Computed values

## HfNbTiN₃ in I4mm
vdW-DF-cx results
average DOS within approximately ±0.2 eV of the Fermi level: 0.331 states/eV per atom

## NbTiCN in P3m1, on the lattice of NbMoCN
WC results
average DOS within approximately ±0.2 eV of the Fermi level: 0.599 states/eV per atom
average Fermi velocity: 3.136 10⁵ m/s

## D022 VAl3 in I4/mmm, -2.4% uniaxial strain along [110]
GGA-PBEsol results
remark: doubtful
average DOS within approximately ±0.2 eV of the Fermi level: 0.197 states/eV per atom

## HfZrN2 in P4/mmm, on the lattice of HfTiN2
RPBE results
average DOS within approximately ±0.2 eV of the Fermi level: 0.292 states/eV per atom
average Fermi velocity: 10.48 10⁵ m/s